formula; symmetry; method; result
Hf6RuGa2; P-62m; DFT-r2SCAN; "plasma frequency 3.67 eV; rms Fermi velocity 3.27 ×10⁵ m/s; resistivity times mean free path 13.3 ×10⁻¹⁶ Ω m²; lowest plasma frequency 2.59 eV; highest plasma frequency 5.20 eV; resistivity times mean free path along best axis 8.03 ×10⁻¹⁶ Ω m²"
La2PdGa3; Fmmm; DFT-r2SCAN; "plasma frequency 2.81 eV; rms Fermi velocity 3.16 ×10⁵ m/s; resistivity times mean free path 22.5 ×10⁻¹⁶ Ω m²; lowest plasma frequency 2.57 eV; highest plasma frequency 3.13 eV; resistivity times mean free path along best axis 18.9 ×10⁻¹⁶ Ω m²"
cubic MoFe2; Fd-3m, #227; DFT-r2SCAN; "plasma frequency 4.21 eV; rms Fermi velocity 2.89 ×10⁵ m/s; resistivity times mean free path 8.89 ×10⁻¹⁶ Ω m²; spin polarisation of current 25 %"
Fe2Sb; P4/nmm; DFT-r2SCAN; "plasma frequency 4.15 eV; rms Fermi velocity 5.27 ×10⁵ m/s; resistivity times mean free path 16.1 ×10⁻¹⁶ Ω m²; lowest plasma frequency 1.81 eV; highest plasma frequency 4.92 eV; resistivity times mean free path along best axis 11.8 ×10⁻¹⁶ Ω m²"
tetragonal YNbSi; I4/mmm, #139; DFT-r2SCAN; "plasma frequency 3.49 eV; rms Fermi velocity 3.88 ×10⁵ m/s; resistivity times mean free path 17.1 ×10⁻¹⁶ Ω m²; lowest plasma frequency 2.10 eV; highest plasma frequency 4.01 eV; resistivity times mean free path along best axis 13.5 ×10⁻¹⁶ Ω m²"
YScRuPd; F-43m; DFT-r2SCAN; "plasma frequency 4.13 eV; rms Fermi velocity 5.82 ×10⁵ m/s; resistivity times mean free path 17.6 ×10⁻¹⁶ Ω m²"
Zr6As2O; C2/m; DFT-r2SCAN; "plasma frequency 2.74 eV; rms Fermi velocity 3.17 ×10⁵ m/s; resistivity times mean free path 22.4 ×10⁻¹⁶ Ω m²; lowest plasma frequency 1.96 eV; highest plasma frequency 3.07 eV; resistivity times mean free path along best axis 18.0 ×10⁻¹⁶ Ω m²"
monoclinic BaLaCr2O8; C2, #5; r2SCAN+U; "plasma frequency 0.67 eV; rms Fermi velocity 0.76 ×10⁵ m/s; resistivity times mean free path 91.7 ×10⁻¹⁶ Ω m²; lowest plasma frequency 0.20 eV; highest plasma frequency 0.92 eV; resistivity times mean free path along best axis 47.9 ×10⁻¹⁶ Ω m²"
orthorhombic Hf2Zn3In3; Pmmm, #47; DFT-r2SCAN; "plasma frequency 5.20 eV; rms Fermi velocity 8.62 ×10⁵ m/s; resistivity times mean free path 16.5 ×10⁻¹⁶ Ω m²; lowest plasma frequency 4.86 eV; highest plasma frequency 5.44 eV; resistivity times mean free path along best axis 14.5 ×10⁻¹⁶ Ω m²"
hexagonal Zr6SiTe2; P-62m, #189; DFT-r2SCAN; "plasma frequency 2.08 eV; rms Fermi velocity 2.28 ×10⁵ m/s; resistivity times mean free path 28.9 ×10⁻¹⁶ Ω m²; lowest plasma frequency 2.01 eV; highest plasma frequency 2.11 eV; resistivity times mean free path along best axis 28.7 ×10⁻¹⁶ Ω m²"
monoclinic La2Rh2Ga; C2/c, #15; DFT-r2SCAN; "plasma frequency 2.32 eV; rms Fermi velocity 3.31 ×10⁵ m/s; resistivity times mean free path 33.3 ×10⁻¹⁶ Ω m²; lowest plasma frequency 2.18 eV; highest plasma frequency 2.47 eV; resistivity times mean free path along best axis 29.7 ×10⁻¹⁶ Ω m²"
orthorhombic Y7Ni2S2; Imm2, #44; DFT-r2SCAN; "plasma frequency 1.87 eV; rms Fermi velocity 2.24 ×10⁵ m/s; resistivity times mean free path 35.1 ×10⁻¹⁶ Ω m²; lowest plasma frequency 1.05 eV; highest plasma frequency 2.81 eV; resistivity times mean free path along best axis 16.8 ×10⁻¹⁶ Ω m²"